compound, space group, functional, result
Ga2ZnAu2, "P-3m1, No. 164", PBEsol, unit-cell volume (5 atoms) 88.06 Å³
Ca3TeSeS, P63mc, r2SCAN+rVV10, unit-cell volume (Z = 2) 320.9 Å³
YbPuB2O6, "R-3, No. 148", r2SCAN, unit-cell volume (hexagonal axes) 368.7 Å³; number of formula units Z 3; volume per atom 12.29 Å³
CoFeO2, "P3m1, No. 156", PBEsol, unit-cell volume 112.2 Å³; number of atoms in the cell 12
V4CsC4, "Cmmm, No. 65", r2SCAN, unit-cell volume (Z = 2) 281.2 Å³
2H-BaMnO3, P63/mmc, r2SCAN, unit-cell volume 135.8 Å³; number of formula units Z 2
PdCs2F4, "C2/m, No. 12", r2SCAN, unit-cell volume 319.5 Å³; number of formula units Z 2
AlNi2Ti, "Fm-3m, No. 225", WC, unit-cell volume 199.5 Å³; number of atoms in the cell 16
Sb2Ga2SSe5, "P-3m1, No. 164", r2SCAN+D3(BJ), unit-cell volume 236.9 Å³; number of atoms in the cell 10; volume per atom 23.69 Å³
InSb2S4Cl, "C2/m, No. 12", rev-vdW-DF2, unit-cell volume (32 atoms) 775.3 Å³
Sc4C3, "I-43d, No. 220", r2SCAN, unit-cell volume (Z = 4) 373.7 Å³
VNi2Zn3, P4/mmm, HSE06, unit-cell volume 74.25 Å³; number of atoms in the cell 6
La2TiN3, Immm, r2SCAN, unit-cell volume (Z = 2) 190.1 Å³
Ba2YNbO6, Fm-3m, PBEsol, unit-cell volume (Z = 4) 596.5 Å³
Au4Ag2Ra, "P-1, No. 2", r2SCAN, unit-cell volume 1591 Å³; number of atoms in the cell 70
ErNiC2, Amm2, PBEsol, unit-cell volume 93.41 Å³; number of atoms in the cell 8